CdSnAs0.2P1.8 in I-42d, random alloy; r2SCAN+rVV10; energy of mixing: 1.3 meV/atom; interaction parameter Ω: 0.029 eV per shared site; density: 4.92 g cm⁻³; volume expansion relative to Vegard's rule: 0.0 %
Cs₄BeAs₂ in R-3m, lattice fixed to that of Cs₄BeP₂; HSE06; lowest optical phonon frequency at Γ (imaginary shown as negative): 30.56 cm^-1
Ca₂Pt₃Ga₄Si in P-4m2; r²SCAN; density of states at the Fermi level with spin-orbit coupling: 0.39 per eV per atom
Co₃In₂P₄ in P-4m2; r2SCAN+rVV10; density: 5.46 g cm⁻³; ΔE vs. competing phases: 300 meV/atom; cohesive energy per atom: 3.96 eV per atom; DOS(E_F): 0.52 per eV per atom
Sn₂Cd₃SeTe₄ in Cm; r²SCAN; m_e*: 0.80 mₑ
Be2TeSe in I-42d, Ni on Be's site; HSE06; trap level E_t − E_v (0/−): 1.57 eV; trap depth E_c − E_t (0/−): 1.38 eV
Mg₂Au₃Sb in P-3m1; PET-MAD-S 1.6 (machine-learned potential); mean atomic volume: 19.4 Å³/atom
BaTiO3 in Amm2, +4.5% shear strain between [010] and [001]; rSCAN (remark: doubtful: the cell may not be fully relaxed); theoretical bandgap: 2.28 eV; vs experimental value: unstrained BaTiO3 (phase not stated): band gap 3.41 eV (polycrystal, thermal gap extrapolated to 0 K from high-temperature redox enthalpies, high-temperature equilibrium conductivity)
SrSi₆N₈ in Imm2, 300 K; r²SCAN; cubic anharmonic force as a percentage of the harmonic force at classical thermal displacements: 12; four-phonon scattering as a percentage of all scattering of heat-carrying phonons: 10; percentage contribution of tunneling to thermal conductivity: 3
C₄H₁₂N₆NiS₂ in P2₁/c; r2SCAN+rVV10; VB1–VB2 splitting: 0.00 eV
KGa₃Cl₈ in C2/m; r2SCAN+rVV10; 3p orbital population per K atom (occupied states): 6.0; normalized first moment of the occupied K 3p projected density of states about the VBM: -11.91 eV; 4s orbital population per Ga atom (occupied states): 1.2; normalized first moment of the occupied Ga 4s projected density of states about the VBM: -4.54 eV; 4p orbital population per Ga atom (occupied states): 1.2; 3p orbital population per Cl atom (occupied states): 5.4
a-Se₀.₇₃Ge₀.₁₆As₀.₁₁; r2SCAN+rVV10 (remark: a learned potential made the glass; its conductivities tend to be high); minimum thermal conductivity at 300 K (Cahill-Pohl model): 0.25 W/(m·K); Cahill-Pohl lower limit to the thermal conductivity at high T: 0.25 W/(m·K); longitudinal elastic wave speed: 2.11 km/s; transverse elastic wave velocity: 1.14 km/s